DFT results

* CaPt4YZn2 [P-6m2]: BLYP cell volume V 160.3 Å³, number of atoms in the cell 8
* Au3Ca3In [C2/m]: DFT (r2SCAN) cell volume V 706.7 Å³, number of formula units Z 4
* BaIS [C2/m]: r²SCAN+SOC cell volume V 446.4 Å³, number of formula units Z 4
* LiZr3 [Pmmn]: DFT (PBEsol) cell volume V 165.1 Å³, number of formula units Z 2